DFT results

Crystal & Symmetry & Method & Result \\
\hline
In$_{12}$C$_{2}$PN$_{3}$ & P1, triclinic & DFT-PBEsol & unit cell volume 325.4 Å³; number of atoms in the cell 18 \\
cubic Laves phase LuAl2 & Fd-3m & hybrid DFT (HSE06) & unit cell volume (24 atoms) 465.1 Å³ \\
LiZnF3 & Cmcm & MACE-MPA-0 (machine-learned potential) & unit cell volume 217.4 Å³; number of formula units Z 4 \\
Pt$_{3}$Au & Pm$\bar{3}$m, cubic & revPBE & unit cell volume 65.38 Å³; number of formula units Z 1 \\
4H-Ag & P63/mmc & DFT-PBEsol & unit cell volume (4 atoms) 66.73 Å³; volume per atom 16.68 Å³ \\
PdPtS$_{2}$ & I4$_{1}$22, tetragonal & PET-OMat-S (machine-learned potential) & unit cell volume 306.7 Å³; number of formula units Z 4 \\
C$_{12}$H$_{6}$F$_{4}$ & P$\bar{1}$, triclinic & r²SCAN+rVV10 & unit cell volume 225.1 Å³; number of formula units Z 1 \\
Y$_{2}$Co$_{2}$Se$_{5}$ & Cm, monoclinic & r²SCAN+rVV10 & unit cell volume 2704 Å³; number of formula units Z 12 \\
GeSnSSe & Cm, monoclinic & MACE-MPA-0 (machine-learned potential) & unit cell volume (16 atoms) 419.5 Å³ \\
Sc$_{6}$Ag$_{4}$AlIn & I4/mmm, tetragonal & r²SCAN+rVV10 & unit cell volume 481.0 Å³; number of formula units Z 2; volume per atom 20.04 Å³ \\
In$_{2}$GaSb$_{3}$ & Imm2, orthorhombic & DFT (r2SCAN) & unit cell volume 395.8 Å³; number of formula units Z 2 \\
Fe$_{2}$CuNi$_{5}$ & Pmmm, orthorhombic & SevenNet-0 (machine-learned potential) & unit cell volume 89.47 Å³; number of formula units Z 1 \\
CdZnMnTe$_{3}$ & Imm2, orthorhombic & DFT (r2SCAN) & unit cell volume (12 atoms) 379.4 Å³ \\
TiMo$_{2}$Pt & Ama2, orthorhombic & DFT (r2SCAN) & unit cell volume 248.8 Å³; number of atoms in the cell 16; volume per atom 15.55 Å³ \\
ordered inverse spinel magnesium orthostannate & P4$_{1}$22, tetragonal & DFT (r2SCAN) & unit cell volume 322.0 Å³; number of formula units Z 4 \\
La$_{4}$NiOS$_{6}$ & P6$_{3}$mc, hexagonal & PET-OMat-S (machine-learned potential) & unit cell volume 525.0 Å³; number of formula units Z 2 \\
zinc-blende AlP & F-43m & DFT (r2SCAN) & unit cell volume (8 atoms) 163.9 Å³ \\
Ta$_{3}$TiC$_{2}$ & Pm, monoclinic & PET-OMAD-S (machine-learned potential) & unit cell volume (6 atoms) 80.25 Å³; volume per atom 13.38 Å³ \\
BaRu$_{2}$O$_{8}$ & C2/m, monoclinic & DFT-PBEsol & unit cell volume (Z = 2) 356.0 Å³; volume per atom 16.18 Å³ \\
Fe5B2P & I4/mcm & DFT (r2SCAN) & unit cell volume (Z = 4) 309.8 Å³ \\
CaZn$_{2}$Sb$_{2}$ & P$\bar{3}$m1, trigonal & PET-OMAD-S (machine-learned potential) & unit cell volume 123.4 Å³; number of formula units Z 1; volume per atom 24.68 Å³ \\
K$_{16}$CoMo$_{7}$O$_{30}$(O$_{2}$) & Pm, monoclinic & r²SCAN+U & unit cell volume (56 atoms) 1015 Å³ \\
TiAu$_{4}$Ag & C2/m, monoclinic & DFT (r2SCAN) & unit cell volume 206.6 Å³; number of atoms in the cell 12 \\
Li$_{2}$NiSiO$_{4}$ (lithium nickel silicate) & Pmn2$_{1}$, orthorhombic & r²SCAN+U & unit cell volume 160.0 Å³; number of atoms in the cell 16 \\